At the HSE06 level, LaAg2Al2 (I4/mmm) shows a conventional cell volume of 216.4 Å³ and a number of atoms in the cell of 10.
According to LDA, hexagonal NiSe (P63mc) has a conventional cell volume of 68.46 Å³ and a number of atoms in the cell of 4.
According to r2SCAN+rVV10, monoclinic Zn2(O2)F4 (C2/m) has a volume of the unit cell of 203.8 Å³ and a number of atoms in the cell of 16.
At the r2SCAN level, tetragonal Ti6Zn5In (P4/mmm) shows a volume of the conventional unit cell of 190.1 Å³, a number of atoms in the cell of 12 and a volume per atom of 15.84 Å³.
According to r2SCAN+rVV10, trigonal BaYInBr6 (P-31c) has a unit cell volume (Z = 2) of 688.7 Å³.
At the r2SCANh level, trigonal LiCuZnS2 (P3m1) shows a unit cell volume (5 atoms) of 82.90 Å³.
According to LDA, HgTe (F-43m) has a cell volume of 268.9 Å³ and a number of formula units Z of 4.
At the PBEsol level, tetragonal ScTiZn (P4/nmm) shows a cell volume V of 106.4 Å³, a number of formula units Z of 2 and a volume per atom of 17.73 Å³.
According to Stillinger-Weber (force field), orthorhombic CdZnSeS (I212121) has a unit-cell volume of 379.1 Å³ and a number of formula units Z of 4.
According to r2SCAN, hexagonal Ce2AuZnSi2 (P-6m2) (remark: doubtful: the cell isn't fully relaxed) has a volume of the unit cell of 131.6 Å³ and a number of formula units Z of 1.
At the PBEsol level, trigonal In2AlP2As (P3m1) shows a conventional cell volume of 147.1 Å³ and a number of formula units Z of 1.
At the r2SCAN level, V3Cr3W2 (C2) shows a cell volume V of 210.7 Å³ and a number of formula units Z of 2.
According to LDA, tetragonal MnOsSe2 (P-4m2) has a cell volume V of 75.41 Å³, a number of formula units Z of 1 and a volume per atom of 18.85 Å³.
At the PBEsol level, orthorhombic Ca2CdSbBi (Cmc21) shows a conventional cell volume of 584.4 Å³ and a number of formula units Z of 4.
According to PBEsol, cubic PtAg3 (Pm-3m) has a unit cell volume (4 atoms) of 64.52 Å³ and a volume per atom of 16.13 Å³.
At the r2SCAN level, orthorhombic Fe3Ni5Al (Cmmm) shows a unit cell volume (36 atoms) of 404.3 Å³ and a volume per atom of 11.23 Å³.